{"formula": "lithium dysprosium antimonide (Li3DySb2)", "sg": "P-3m1", "xc": "r2SCAN meta-GGA", "permittivity at 633 nm (ε1)": 13, "permittivity at 633 nm (ε2)": 16}